DFT results

formula & symmetry & case & method & median mean free path of heat carriers [nm] & thermal-conductivity-weighted median phonon group velocity [km/s] & median relaxation time of heat-carrying phonons [ps] \\
\hline
tetragonal LiNdTiO4 & P4/nmm, #129 & at 600 K & r2SCAN & 3.5 & 3.2 & 1.4 \\
orthorhombic Cu2MgSiSe2S2 & Fmm2, #42 & at 600 K & r2SCAN & 51 & 2.5 & 18 \\
trigonal PdIr2F9 & P321, #150 & at 300 K & r2SCAN & 29 & 2.4 & 11 \\
tetragonal Sr2FeCrAsO3 & P4/nmm, #129 & at 600 K & r2SCAN & 17 & 2.7 & 5.6 \\
cubic Ce3Cu3Sb4 & I-43d, #220 & at 300 K & r2SCAN & 29 & 2.3 & 11 \\
KY3F10-type KYb3F10 & - & at 300 K & r2SCAN & 28 & 2.4 & 9.7 \\
trigonal BaBiAsO6 & P312, #149 & at 300 K & r2SCAN & 24 & 2.3 & 11 \\
rhombohedral NdZnPO & R-3m, #166 & at 600 K & r2SCAN & 39 & 2.7 & 13 \\
pyrochlore Y2Pt2O7 & - & at 300 K & r2SCAN & 190 & 3.3 & 60 \\
monoclinic Mg(IO3)2 & P21, #4 & at 300 K & r2SCAN & 24 & 2.3 & 9.6 \\
orthorhombic BaGd2ZnO5 & Pnma, #62 & at 300 K & r2SCAN & 33 & 2.5 & 13 \\
monoclinic FeNbS5 & P21/m, #11 & at 600 K & r2SCAN+rVV10 & 14 & 2.3 & 5.6 \\
monoclinic BeP2 & P21/c, #14 & at 600 K & r2SCAN & 180 & 4.6 & 35 \\
trigonal ordered In0.25Ga0.75N & P3m1, #156 & at 600 K & r2SCAN & 67 & 3.3 & 18 \\
monoclinic BaMg3GeN4 & Cm, #8 & at 300 K & r2SCAN & 48 & 3.0 & 16 \\
phenacite-type Li2WO4 & - & at 600 K & r2SCAN & 21 & 1.9 & 10 \\
tetragonal MgAs2 & I4122, #98 & at 300 K & r2SCAN & 69 & 2.1 & 30 \\
cubic Co7NiSi16 & Fm-3m, #225 & at 300 K & r2SCAN & 41 & 4.1 & 8.6 \\
Ba3MnTi2O9 & P63mc & at 300 K & r2SCAN+U & 57 & 3.2 & 15 \\
BiMnInO6 & P-31c & at 600 K & r2SCAN+U & 31 & 2.8 & 9.8 \\
rhombohedral Tl2Nb6VCl18 & R-3, #148 & at 300 K & r2SCAN+U & 1.6 & 0.88 & 2.4 \\
orthorhombic CuGaTeS & I212121, #24 & at 300 K & r2SCAN & 110 & 2.2 & 46 \\
CaYAgSe3 & P21/m & at 300 K & r2SCAN & 18 & 2.0 & 8.8 \\
orthorhombic BiAsSe & Pnma, #62 & at 300 K & r2SCAN+rVV10 & 15 & 1.5 & 12 \\